Simulation summary

r2SCAN meta-GGA predicts that CrNi7 (#225) has a calculated electronic band gap of 0.00 eV.
r2SCAN meta-GGA gives Ba2Sr3Ga2 (C2/m) an elastic modulus c11 of 26.9 GPa, an elastic modulus c12 of 11.4 GPa, an elastic modulus c13 of 12.7 GPa, an elastic modulus c22 of 27.3 GPa, an elastic modulus c23 of 4.9 GPa and an elastic modulus c33 of 26.9 GPa.
r2SCAN+rVV10 gives TiI3Br (P21/m) a Br quadrupolar coupling magnitude of 84.6 MHz and a highest ν_NQR(Br) of 42.3 MHz.
r2SCAN meta-GGA gives AgMg4Zn3 (#166) a position of the reflectivity dip of 480 nm and a reflectance R(λ_dip) of 79 %.
Meep, on r2SCAN with the gap of HSE06 predicts that IrMnO4 (#109) has an extinction ratio of the wire grid at 365 nm of 21.2 dB and a wire-grid polarizer transmittance at 365 nm of 66 %.
r2SCAN meta-GGA gives AgO3Sb (#227) a formation energy per atom of -1.15 eV atom⁻¹.
r2SCAN with HSE06 band edges gives a selenium-site vacancy in S2Sc2Se (#71) (in the growth that favours it most) (remark: further charges may be stable) an energy of defect formation with the Fermi level at the gap centre of 1.26 eV.
r2SCAN meta-GGA predicts that Ag7S5 (#12) has a CIE L* of 59, an a* of 15, a b* value of 20 and a colour coordinate C* (CIELAB) of 25.
r2SCAN meta-GGA gives Ni4Sb3Te5 (#146) a formation energy per atom of -0.18 eV atom⁻¹.
r2SCAN meta-GGA predicts that Ir2NiSi2 (#164) has a cell volume per atom of 13.4 Å³ per atom.
r2SCAN meta-GGA predicts that GaIr4La2Si3 (#115) has an imaginary part of the interband dielectric function at 3 eV of 13 and an imaginary part of the interband dielectric function at 5 eV of 7.7.
r2SCAN+rVV10 predicts that Be4SeTe3 (#115) has a BTE-calculated LTC along the a axis at room temperature using r2SCAN of 46.95 W/mK, a lattice contribution to the thermal conductivity along b at room temperature (Boltzmann transport, r2SCAN meta-GGA) of 46.95 W/mK, a lattice contribution to the c-axis thermal conductivity at room temperature from Boltzmann transport theory at the r2SCAN level of 33.18 W/mK, a Λ at κ_cum/κ_L = 0.5 (r2SCAN phonon BTE, 300 K) of 125.4 nm, a lattice contribution to the thermal conductivity at room temperature (directional average, single isotope per element, r2SCAN + BTE) of 59.90 W/mK and a four-phonon scattering fraction for heat-carrying modes at room temperature from the Boltzmann transport equation with r2SCAN of 7.0 %.
r2SCAN meta-GGA predicts that ScTiRuRh (P4mm) has an imaginary part of the interband dielectric function at 0.5 eV of 69, an imaginary part of the interband dielectric function at 0.75 eV of 47, an imaginary part of the interband dielectric function at 1 eV of 43, an imaginary part of the interband dielectric function at 1.25 eV of 36, an imaginary part of the interband dielectric function at 1.5 eV of 29 and an imaginary part of the interband dielectric function at 2 eV of 19.
r2SCAN meta-GGA gives AlBPt6Sr2 (#166) a CIE L* of 79, an a* of 2, a b* value of 3 and a colour coordinate C* (CIELAB) of 4.
r2SCAN+rVV10 predicts that CdEu2P2 (#36) has a Cd-site V_zz of 5.80 ×10²¹ V/m² and an EFG asymmetry parameter η at the Cd site of 0.61.
HSE06 hybrid DFT gives a germanium-site vacancy in GeO16Sn7 (#71) a (+1/0) defect level above the top of the valence band of 0.87 eV, a (+1/0) defect level below the bottom of the conduction band of 1.97 eV, a (0/-3) defect level above the top of the valence band of 2.08 eV, a (0/-3) defect level below the bottom of the conduction band of 0.75 eV, a (-3/-4) defect level above the top of the valence band of 2.42 eV and a (-3/-4) defect level below the bottom of the conduction band of 0.41 eV.
r2SCAN meta-GGA predicts that double perovskite Gd2O6TiZn (at 300 K) has a 50% thermal conductivity accumulation frequency at 100 nm grain size of 67 cm⁻¹ and a 90% thermal conductivity accumulation frequency at 100 nm grain size of 222 cm⁻¹.
r2SCAN + spin-orbit coupling predicts that Al2Fe9V (#123) has an orbital magnetic moment of vanadium with spins along c of -0.040 Bohr magnetons and a m_orb(V) for M ∥ a of -0.041 Bohr magnetons.
r2SCAN meta-GGA predicts that NdO4Sb (#14) has an effective electron mass in the b direction of 0.48 m₀, an electron mass 6° off the ab-plane normal of 0.55 m₀ and an effective electron mass at 6° to the a direction of 0.73 m₀.
r2SCAN+rVV10 predicts that LiAuGa2Te4 (I-4) has a formation energy per atom of -0.47 eV atom⁻¹.
r2SCAN meta-GGA predicts that PdPtV (#63) has a Pd quadrupolar coupling magnitude of 67.2 MHz and a highest ν_NQR(Pd) of 20.1 MHz.
r2SCAN+rVV10 gives Fr2NaTmCl6 (Fm-3m) a conduction-band density-of-states effective mass of 3.8 m₀, an effective density of states for electrons at room temperature of 1.8e+20 per cm³, an energy separation between the two lowest conduction bands of 0.00 eV, a m_h of 2.5 m₀, a hole DOS effective mass of 9.5 m₀ and a valence-band effective DOS at room temperature of 7.4e+20 per cm³.
r2SCAN+rVV10 predicts that Bi12Ni4Sr (#204) has a reflectivity for light of wavelength 450 nm of 60 %, a reflectivity for light of wavelength 550 nm of 61 %, a reflectivity for light of wavelength 633 nm of 64 % and a reflectivity for light of wavelength 650 nm of 64 %.
r2SCAN meta-GGA predicts that antifluorite K2O has an average sound velocity v_m of 2.70 km s⁻¹, a highest acoustic velocity v_max over all propagation directions of 5.27 km s⁻¹, a lowest elastic wave velocity along any direction of 2.02 km s⁻¹, a Z_ac (polycrystalline) of 11.3 MRayl and an amorphous limit of the lattice thermal conductivity at room temperature from the Cahill model of 0.64 W/mK.
DFT (PBEsol) predicts that Zr4TeS3 (Pmm2) has a cell volume per atom of 18.7 Å³ per atom.
r2SCAN meta-GGA predicts that SrNpF6 (Fm-3m) has a Np–F nearest-neighbor distance of 2.17 angstrom and a Sr–F nearest-neighbor distance of 2.41 angstrom.
r2SCAN+rVV10 with HSE06 band edges predicts that cubic CuI(100) deposited on cubic Si(100) has a hole barrier from CuI into Si of -0.180 eV and an electron barrier from Si into CuI of 1.26 eV.
r2SCAN+rVV10 predicts that YBi3Te6 (P21/m) has a formation energy per atom of -0.58 eV atom⁻¹.
r2SCAN meta-GGA gives P2S6Sr2 (#14) a Frohlich constant for electrons of 3.42, a stabilisation energy of the electron polaron of 94 meV and an average LO phonon energy of 26 meV.
GW (G0W0@r2SCAN) predicts that BiS2 (#12) has a calculated minimum direct band gap of 1.807 eV.
r2SCAN-L predicts that B-V2O5 (C2/c) has a calculated largest energy gap near the Fermi level of 1.560 eV and a calculated HOMO-LUMO gap of 1.560 eV. In experiments on V2O5 (Pmmn), the band gap is 2.3 eV.
r2SCAN meta-GGA predicts that IrRh5Se8 (#10) has a density of 8.54 g/cm³, an E_compound − E_competing phases of 79 meV/atom, a crystal binding energy relative to isolated atoms of 4.30 eV atom⁻¹ and a density of states at the Fermi level of 0.38 per eV per atom.